Calculated properties

tetragonal Mn2 Zn3 Zr1 [P4/mmm]
functional: N12
conventional cell volume: 88.16 Å³
number of formula units Z: 1

K2CoCr4O14·2H2O [P-1]
functional: r²SCAN+rVV10
conventional cell volume: 347.2 Å³
number of atoms in the cell: 27
volume per atom: 12.86 Å³

cubic C3 N1 Sc4 [Pm3̄m]
functional: r²SCAN+D3(BJ)
conventional cell volume (Z = 1): 98.27 Å³
volume per atom: 12.28 Å³

C22H30N2O12 [P-1]
functional: r²SCAN+rVV10
conventional cell volume (Z = 1): 549.8 Å³

tetragonal Cr1 Rh2 [I4/mmm]
functional: AM05
conventional cell volume (Z = 2): 75.95 Å³

triclinic In3 O7 W1 [P1]
functional: r²SCAN+U
conventional cell volume: 267.7 Å³
number of formula units Z: 2

tetragonal As1 Cd1 Nd1 O1 [P4/nmm]
functional: DFT (PBE)
conventional cell volume: 164.2 Å³
number of atoms in the cell: 8

monoclinic Cr1 Lu1 O6 Sr2 [C2/m]
functional: r²SCAN+U
conventional cell volume (20 atoms): 254.6 Å³

ilmenite-type GeMnO₃
functional: DFT (PBEsol)
remark: not the ground state
conventional cell volume (hexagonal axes, Z = 6): 313.1 Å³
volume per atom: 10.44 Å³

Ba2HgCu [R3m]
functional: AM05
conventional cell volume (hexagonal axes): 428.9 Å³
number of atoms in the cell: 12

sphalerite ZnSe
functional: RPBE+D3
conventional cell volume (8 atoms): 182.5 Å³

cubic Mn1 O7 P2 [Pa3̄]
functional: r²SCAN+U
conventional cell volume: 488.8 Å³
number of atoms in the cell: 40
volume per atom: 12.22 Å³

tetragonal Cl1 Pr1 Te1 [P4/nmm]
functional: r²SCAN+rVV10
conventional cell volume (Z = 2): 165.7 Å³

trigonal Co3 Ga1 Sc2 [P3̄m1]
functional: DFT (r2SCAN)
conventional cell volume (Z = 1): 84.00 Å³
volume per atom: 14.00 Å³

Mo2SSe3 [Pmm2]
functional: GFN1-xTB (tight binding)
remark: doubtful: it relaxed to a cell whose proportions differ from the given one's by over 8%
conventional cell volume: 235.4 Å³
number of formula units Z: 2
volume per atom: 19.62 Å³

tetragonal As1 Ba1 Pd2 [I4₁/amd]
functional: r²SCAN+rVV10
conventional cell volume (Z = 4): 431.4 Å³